DD-RSH-CAM gives O vacancy in BaV2TeO8 [P21/c] (site 4e at 0.37 0.54 0.95) a charge-state transition level (2+/+) referenced to the VBM of 2.76 eV and a charge-state transition level (2+/+) under the CBM of 2.48 eV.
r²SCAN gives a carbon interstitial in a-Hf–Si–O (16.7 at.% Hf, 16.7 at.% Si and 66.7 at.% O) (averaged over sites) (remark: the same calculation in HSE06 failed its lab check; a learned potential made the glass) a charge-state transition level (3+/2+) referenced to the VBM of -0.03 eV, a charge-state transition level (2+/+) referenced to the VBM of 2.73 eV, a charge-state transition level (+/0) referenced to the VBM of 2.13 eV, an acceptor ionization energy (0/-) of 2.93 eV, a charge-state transition level (-/2-) referenced to the VBM of 3.18 eV and a charge-state transition level (2-/3-) referenced to the VBM of 3.95 eV.
r2SCAN with HSE06 band edges gives a substitutional iron impurity at the silicon site in sanbornite (barium disilicate) (remark: further charges may be stable) a charge-state transition level (+/0) referenced to the VBM of 1.15 eV, a donor ionization energy (+/0) of 5.46 eV, an acceptor ionization energy (0/-) of 2.36 eV, a charge-state transition level (0/-) under the CBM of 4.25 eV, a charge-state transition level (-/2-) referenced to the VBM of 5.69 eV and a charge-state transition level (-/2-) under the CBM of 0.91 eV.
r²SCAN predicts that a substitutional carbon impurity at the oxygen site in β-gallium oxide (remark: C_O(+5) may not be converged) has a charge-state transition level (5+/4+) referenced to the VBM of -0.32 eV.